orthoenstatite-type GeMgO3, biaxially strained by -1.5% in the (001) plane by GGA-PBEsol => wavenumber of the lowest-lying optical phonon at the Brillouin zone centre (negative if imaginary) 55.03 1/cm
amorphous 90.5La2O3–9.5ZrO2 (mol%) by r²SCAN+rVV10 (remark: a learned potential made the glass) => optical relative permittivity ε_opt 4.29, ε(0) 25.5
PtSnTe [Pbca] by r²SCAN+rVV10 => formation energy per atom -0.6 eV/atom
MnNi6Rh [P4/mmm] by r²SCAN => intraband plasma frequency 5.80 eV, square root of the mean-square Fermi velocity 3.92 ×10⁵ m/s, product of resistivity and mean free path 8.06 ×10⁻¹⁶ Ω m², min. plasma freq. 5.78 eV, max. plasma freq. 5.81 eV, resistivity × MFP along the best axis 7.52 ×10⁻¹⁶ Ω m²
LuMoO4Cl [P-1], +2% biaxial strain in the (001) plane, other dimensions held by GGA-PBEsol => static k value 10
F2Mn2OSr2Te2 [I4/mmm], with the lattice vectors of Sr2Mn2OSe2F2 by vdW-DF2 => density of electronic states g(E) within roughly 0.2 eV on either side of the Fermi level 0.130 states/eV per atom, maximum local spin moment 4.011 Bohr magnetons
La3N3Pt2Si2(1 0 1) slab [I4/mmm], top layer half a plane of La, then Pt by r²SCAN => vacuum work function 3.0 eV
C14H14N2O [P-1] by r²SCAN+rVV10 shifted to the HSE06 gap => direct-transition absorption onset at α = 1 × 10⁴ cm⁻¹ 2.88 eV, calculated offset of the absorption onset above the band gap 0.05 eV, direct-transition absorption onset at α = 10 × 10⁴ cm⁻¹ 3.29 eV, α_dir(589 nm) 0.00 per μm, theoretical maximum power conversion efficiency of a 0.5 μm thick solar cell from direct absorption 5.9 %
TlDySe2 [R-3m], Tl on Se's site, in the growth that favours it most by r²SCAN+rVV10 with HSE06 band edges (remark: further charges may be stable) => formation energy in the +3 charge state with the Fermi level at the valence band maximum 1.71 eV, formation energy in the +2 charge state with the Fermi level at the valence band maximum 1.85 eV, formation energy in the +1 charge state with the Fermi level at the valence band maximum 2.15 eV, formation energy in the 0 charge state with the Fermi level at the valence band maximum 2.61 eV, formation energy in the -1 charge state with the Fermi level at the valence band maximum 3.56 eV, formation energy in the -2 charge state with the Fermi level at the valence band maximum 4.60 eV
Al(110) covered by Ir3Si(110) by r²SCAN+rVV10 => W_sep 5.71 J/m2, shortest nearest-neighbour distance across the interface 2.35 Å, interfacial contact potential 1.04 eV
GaGd3O6 [Cmc21] by HSE => high-frequency relative permittivity 3.81, optical refractive index 1.95, birefringence Δn 0.032, normal-incidence reflectivity from ε_∞ 0.104, α_e 16.0 Å³ per formula unit
CaF6Mo [R-3] by r²SCAN+U => Curie point temperature 0.56 K, T_ord (mean field) 0.74 K, paramagnetic Curie temperature θ_p 0.74 K, magnon bandwidth 0.29 meV, stiffness constant D in the magnon dispersion E = Dq² 0.88 meV Å², exchange stiffness coefficient 0.01 pJ/m
Cu4Au4Zn [I4/mmm] by r²SCAN => average volume per atom 14 Å³ per atom
CoFe3Mn3Pt [P4mm] by WC => magnetic moment 2.4 μB per atom
SnI2 [C2/m], (001) surface, ending in I over Sn, from the bulk band edges by HSE => surface EA 3.6 eV
AlLa4LiO8(1 1 1) slab [Cmmm] by r²SCAN => surface energy σ 1.0 J/m2
Sb4Sc5Se [Immm] by Eliashberg theory (on r²SCAN's linear response, with PBEsol's spin-orbit correction) => Sommerfeld coefficient γ (r2SCAN, SOC-corrected where applicable) 7.79 mJ/(mol K²), anisotropic Eliashberg T_c (r2SCAN, with any spin-orbit correction) 0.0 K, total EPC strength 0.19, superconducting critical temperature T_c (isotropic Migdal–Eliashberg, r2SCAN, with any spin–orbit coupling correction) 0.0 K, λ × mean-squared phonon energy from r2SCAN (SOC correction included, if any) 83 meV², Allen-Dynes logarithmic average frequency ω_ln (r2SCAN, any SOC correction included) 18.1 meV
AgLa4Ru [C2/c] by r²SCAN => bulk resistivity times mean free path along the axis where the product is largest 32.9 ×10⁻¹⁶ Ω m²
Nb4Si3Ta [I4/mcm] by r²SCAN => nearest-neighbour Si–Si distance 2.55 Å, nearest-neighbour Ta–Ta distance 2.55 Å, shortest Nb–Si bond length 2.65 Å, shortest Ta–Si bond length 2.65 Å
Br2HLa [P63/mmc] by r²SCAN+rVV10 => centre of gravity of the occupied Br 4p states with respect to the top of the valence band -1.50 eV
GdVO4 [I41/amd] by r²SCAN => sum of the 0 K compliance matrix elements S11 and S12 4.26 1/TPa, elastic compliance constant s13 at T = 0 K -1.18 1/TPa, elastic compliance constant s33 at T = 0 K 3.92 1/TPa
TaIrRhZn [I-4m2] by GGA-PBEsol => average volume per atom 14 Å³ per atom
monoclinic HfO2 [P21/c], Mo at an interstitial site (Mo_{i}), under the most favorable growth conditions for the defect by r²SCAN with HSE06 band edges (remark: further charges may be stable) => formation energy ΔE_f with the Fermi level at the center of the bandgap 4.34 eV
Ca3SeC3 [P-6m2], +2% biaxial strain in the (0001) plane by GGA-PBEsol => ΔE vs. the undeformed cell 7.223 meV atom⁻¹, average in-plane stress (tensile positive) 3.159 GPa